{"compound": "Cd3FeGe2O8", "space_group": "Pmc21", "method": "DFT (r2SCAN)", "largest spin moment on one atom [μB]": 3.730}
{"compound": "cubic PbS (110)/tetragonal ScPO4 (100) junction", "method": "r²SCAN+rVV10 with HSE06 band edges", "valence offset (film less substrate) [eV]": 3.70, "conduction offset (film less substrate) [eV]": -2.56}
{"compound": "monoclinic Fe3PdP8", "space_group": "P2/m", "method": "DFT (r2SCAN)", "resistivity times mean free path along worst axis [×10⁻¹⁶ Ω m²]": 239, "spin polarisation of current [%]": 53}
{"compound": "tetragonal Ba3AlO5", "space_group": "I4/mcm", "method": "DFT (r2SCAN)", "calculated band gap [eV]": 0.00}
{"compound": "tetragonal ScZrAuIn", "space_group": "P4mm", "method": "DFT (r2SCAN)", "width of hyperbolic range [eV]": 0.00, "mean interband ε2 from 800 to 2500 nm": 36}
{"compound": "orthorhombic Ca2Ni2Al", "space_group": "Immm", "method": "DFT (r2SCAN)", "elastic constant (C44) [GPa]": 25.8, "elastic constant (C55) [GPa]": 26.4, "elastic constant (C66) [GPa]": 43.1}
{"compound": "anatase-type ZrO2", "space_group": "I41/amd", "method": "fully quasi-harmonic phonons in HSE06 (with r²SCAN's k-mesh correction)", "mean linear thermal expansion at 300 K in the full quasi-harmonic approximation by HSE06 [10⁻⁶/K]": 2.1, "experiment": "ZrO2 (monoclinic, P21/c): linear thermal expansion coefficient 8 10⁻⁶/K (298 to 1353 K)"}
{"compound": "Na2GeSSe2", "space_group": "Cmc21", "system": "on the lattice of Ag2GeSSe2", "method": "hybrid DFT (HSE06)", "onset of strong absorption (10 per μm) [eV]": 3.339, "reflectance at 589 nm [%]": 14.69, "refractive index at 589 nm": 2.243, "extinction coefficient at 589 nm": 0.000, "refractive index at 193 nm": 2.593, "extinction coefficient at 193 nm": 0.978}
{"compound": "orthorhombic CaNbNi10", "space_group": "Pmmm", "method": "DFT (r2SCAN)", "electrons per atom (filled shells, Nb 4d)": 4.2, "band centre from the Fermi level (filled shells, Nb 4d) [eV]": -2.95, "electrons per atom (filled shells, Ni 3d)": 8.9, "band centre from the Fermi level (filled shells, Ni 3d) [eV]": -2.10}
{"compound": "cubic NbO", "space_group": "Pm-3m", "method": "DFT (r2SCAN)", "width of the hyperbolic range of photon energy [eV]": 0.00, "chroma C*": 11, "lightness L*": 81, "redness a*": -8, "yellowness b*": 7, "least plasma energy over polarisations [eV]": 5.37}
{"compound": "monoclinic BaSe2", "space_group": "C2/c", "system": "T/K = 300", "method": "r²SCAN+rVV10", "lattice thermal conductivity within one 100 nm grain (a) [W/(m K)]": 1.2, "lattice thermal conductivity within one 100 nm grain (b) [W/(m K)]": 1.3, "lattice thermal conductivity within one 100 nm grain (c) [W/(m K)]": 1.5}
{"compound": "orthorhombic YNi5P3", "space_group": "Cmcm", "method": "DFT (r2SCAN)", "colour CIELAB (L*)": 77, "colour CIELAB (a*)": -3, "colour CIELAB (b*)": 9, "colour CIELAB (C*)": 9}